First-principles data

Calculations on C8H6Cl2HgN4 (space group P2/c) with r2SCAN+rVV10 yield an electron mass within layers of 3.6 m_e, an electron density of states mass of 4.1 m_e, an effective density of conduction states at 300 K of 2.1e+20 per cm³, a distance to the next conduction band of 0.00 eV, a hole mass of 2.2 m_e and a hole mass within layers of 1.5 m_e. Calculations on a (10-17) slab of Y4Se2S (space group R-3m) (terminated by Y2Se over S) with r2SCAN+rVV10 yield a tensile surface stress averaged over directions of 1.1 N/m.